First-principles data

Ba2CoF6 in I4/mmm, No. 139, (1 0 2) slab, outermost layer a half layer of F, subsurface Ba
functional: r2SCAN+U
height of occupied surface states above the valence-band maximum (VBM): 0.23 eV
unoccupied surface-state position below the conduction band edge: 0.32 eV
average surface stress (f_xx + f_yy)/2 (positive in tension): 0.7 N/m